DFT results

the LuVO₄ (100)/AgGaTe₂ (101) heterojunction was studied in r2SCAN+rVV10 with HSE06 band edges, where its valence offset (film less substrate) equals -3.77 eV and its conduction offset (film less substrate) equals -0.40 eV.

Within r2SCAN+rVV10 with HSE06 band edges, the InP (100)/hexagonal MoTe₂ (0001) heterojunction is found to have a valence offset (film less substrate) of 0.228 eV and a conduction offset (film less substrate) of 0.401 eV.

Within r2SCAN+rVV10 with HSE06 band edges, the tetragonal PbTiO₃ (100)/rhombohedral BaTiO₃ (112̄0) heterojunction is found to have a valence offset (film less substrate) of 1.25 eV and a conduction offset (film less substrate) of 0.438 eV.

Within r2SCAN+rVV10 with HSE06 band edges, the HfO₂ (010) (Pbca)/monoclinic BiVO₄ (010) heterojunction is found to have a valence offset (film less substrate) of -1.09 eV and a conduction offset (film less substrate) of 1.78 eV.

Within r2SCAN+rVV10 with HSE06 band edges, the cubic CdSe (110)/InP (110) heterojunction is found to have a valence offset (film less substrate) of -0.436 eV and a conduction offset (film less substrate) of -0.428 eV.

R-3m B6As(0001) on Fm-3m ZrO2(111) was studied in r2SCAN+rVV10 with HSE06 band edges, where its valence offset (film less substrate) equals 1.96 eV and its conduction offset (film less substrate) equals 0.36 eV.

the CdF₂ (110)/cubic CdSe (110) heterojunction was studied in r2SCAN+rVV10 with HSE06 band edges, where its valence offset (film less substrate) equals -3.67 eV and its conduction offset (film less substrate) equals 0.161 eV.

Within r2SCAN+rVV10 with HSE06 band edges, the InS (100)/GdScO₃ (100) heterojunction (remark: 4f levels left out) is found to have a valence offset (film less substrate) of 0.98 eV and a conduction offset (film less substrate) of -3.42 eV.

Within r2SCAN+rVV10, the AlAs (100)/ZnSnP₂ (100) heterojunction, fit 2 (remark: not checked against measurements) is found to have a valence offset (film less substrate) of -0.23 eV and a conduction offset (film less substrate) of 0.15 eV.

Within r2SCAN+rVV10 with HSE06 band edges, the CuInTe₂ (001)/InGaAs₂ (100) [zincblende (110)] heterojunction is found to have a valence offset (film less substrate) of 0.14 eV and a conduction offset (film less substrate) of 0.42 eV.

the CaMg₂N₂ (0001)/MgTe₂O₅ (010) heterojunction was studied in r2SCAN+rVV10 with HSE06 band edges, where its valence offset (film less substrate) equals 2.08 eV and its conduction offset (film less substrate) equals 2.12 eV.

Fm-3m NaBr(110) on Fd-3m ZnAl2O4(110), fit 2 was studied in r2SCAN+rVV10 with HSE06 band edges, where its valence offset (film less substrate) equals 0.0988 eV and its conduction offset (film less substrate) equals -0.603 eV.

the SnO₂ (110)/SrGd₂O₄ (001) heterojunction was studied in r2SCAN+rVV10 with HSE06 band edges (remark: 4f levels left out), where its valence offset (film less substrate) equals -1.16 eV and its conduction offset (film less substrate) equals -3.40 eV.

Within r2SCAN+rVV10, the CdSnP₂ (101)/ZnSnAs₂ (101) heterojunction, fit 3 (remark: not checked against measurements) is found to have a valence offset (film less substrate) of -0.39 eV and a conduction offset (film less substrate) of 0.16 eV.

Fd-3m Ge(100) on Pnma CaZrO3(010) was studied in r2SCAN+rVV10 with HSE06 band edges, where its valence offset (film less substrate) equals 3.70 eV and its conduction offset (film less substrate) equals -1.26 eV.

Within r2SCAN+rVV10 with HSE06 band edges, the monoclinic Ga₂O₃ (100)/LuPO₄ (110) heterojunction is found to have a valence offset (film less substrate) of 0.722 eV and a conduction offset (film less substrate) of -3.40 eV.